Calculated properties

- LaAuO2 in R-3m, #166, under 8 GPa: GGA-PBEsol softest optical mode frequency at q = 0 (negative if unstable) 82.72 cm^-1, mean high-frequency relative permittivity 5.511, long-wavelength refractive index n∞ averaged over polarisation directions 2.348, birefringence Δn (ne − no) -0.083
- Tl2Hg4AlBr3Cl6 in P-1: HSEsol theoretical energy gap 3.48 eV
- Be3As4Se in P-4m2, #115: r²SCAN incompressibility 78 GPa
- CaCF in C2/m, #12: r²SCAN electron occupation of the 2p subshell per carbon atom 3.1, mean energy of the filled carbon 2p states measured from the valence band edge -1.35 eV, electron occupation of the 2p subshell per fluorine atom 5.8, mean energy of the filled fluorine 2p states measured from the valence band edge -4.38 eV
- Fr2PdH6 in Fm-3m, #225, under 4 GPa: r²SCAN static dielectric constant 5.1
- α-LiSiON: r²SCAN NN Si–O separation 1.60 angstrom, NN Si–N separation 1.75 angstrom, NN Li–O separation 1.90 angstrom
- Tl3La2AcS6 in C2/m: r2SCAN+rVV10 shifted to the HSE06 gap RI (long-wavelength limit) 2.49, high-frequency dielectric constant 6.20, real part of the complex refractive index at 589 nm 2.65, long-wavelength refractive-index anisotropy 0.003, Δn at 589 nm 0.002, Abbe no. 12
- (010) Ni2CrWO8 surface in Amm2, #38: r²SCAN surface energy per unit area 0.95 J/m²